Simulation summary

According to SevenNet-0 (machine-learned potential), PPt2SnY [P4/nmm] has a unit-cell volume (10 atoms) of 201.0 Å³.
At the PBEsol level, CuNb [P6_3/mmc] shows a cell volume V of 64.05 Å³ and a number of formula units Z of 2.
At the PET-MAD-S 1.6 (machine-learned potential) level, AlCLaO [P6_3mc] shows a unit cell volume (Z = 2) of 122.7 Å³ and a volume per atom of 15.33 Å³.
According to PBEsol, GeHf2N4 [P21/m] has a volume of the unit cell of 203.4 Å³, a number of atoms in the cell of 14 and a volume per atom of 14.53 Å³.
According to r2SCAN, OZr3 [P6_322] has a conventional cell volume of 143.8 Å³ and a number of formula units Z of 2.
According to SevenNet-l3i5 (machine-learned potential), IrPd3 [Pm-3m] has a volume of the conventional unit cell (Z = 1) of 60.81 Å³.
At the r2SCAN level, AuCaGe2 [Cmcm] shows a cell volume V (Z = 4) of 342.5 Å³.
At the r2SCAN level, KNa2CaPd6B2 [P6/mmm] shows a cell volume V of 217.4 Å³ and a number of atoms in the cell of 12.
According to HISS, AgHg2InSe2S2 [Cm] has a volume of the unit cell (Z = 2) of 425.2 Å³.
According to GFN1-xTB (tight binding), Ga6AlN7 [C2/m] has a unit-cell volume (Z = 2) of 306.8 Å³.
According to SevenNet-0+D3(BJ) (machine-learned potential), AlAs4GaSiZn [I-4] has a cell volume (16 atoms) of 356.1 Å³ and a volume per atom of 22.26 Å³.
According to optB86b-vdW, Cs2GeLa2S2 [R-3m] has a unit cell volume (hexagonal axes) of 801.6 Å³, a number of formula units Z of 3 and a volume per atom of 38.17 Å³.
According to LDA, O3PbTi [I4/mcm] has a unit cell volume of 234.6 Å³ and a number of atoms in the cell of 20.
At the PBE level, rutile (O2Ti) shows a conventional cell volume of 64.07 Å³ and a number of formula units Z of 2.
According to r2SCAN, Cr2P4TaW [Amm2] has a unit cell volume of 219.2 Å³, a number of atoms in the cell of 16 and a volume per atom of 13.70 Å³.
At the r2SCAN+D4+SOC level, ordered Cs1.5Rb0.5AuP [Pm] shows a conventional cell volume (8 atoms) of 269.5 Å³ and a volume per atom of 33.69 Å³.
According to PET-OMAD-S (machine-learned potential), Zn2SeS [P-4m2] has a unit cell volume of 82.96 Å³, a number of formula units Z of 1 and a volume per atom of 20.74 Å³.
According to r2SCAN+U+rVV10, Li2NiO3 [C2/m] has a volume of the unit cell (24 atoms) of 187.0 Å³ and a volume per atom of 7.790 Å³.
At the SCAN level, Al5Ru [Pmmm] shows a cell volume V of 88.68 Å³, a number of formula units Z of 1 and a volume per atom of 14.78 Å³.
At the AM05 level, Ba3Bi2O9Te [P-3c1] shows a unit-cell volume of 492.3 Å³, a number of formula units Z of 2 and a volume per atom of 16.41 Å³.
According to r2SCAN, GaIr2SiSr [P4/nmm] has a unit cell volume (10 atoms) of 180.6 Å³.
According to PBEsol, AgCu2Ni [P3m1] has a volume of the unit cell of 50.15 Å³, a number of atoms in the cell of 4 and a volume per atom of 12.54 Å³.
According to rVV10, cotunnite-type Cl2Sn [Pnma] has a volume of the unit cell of 316.8 Å³ and a number of formula units Z of 4.
According to PET-OMat-S (machine-learned potential), ordered MgS0.5Se0.5 [P-4m2] has a volume of the unit cell (4 atoms) of 99.89 Å³.